compound	symmetry	method	unit cell volume [Å³]	number of atoms in the cell	volume per atom [Å³]
orthorhombic lithium aluminum sulfide (LiAlS$_{2}$)	Pna2$_{1}$, No. 33	r²SCAN	317.9	16	19.87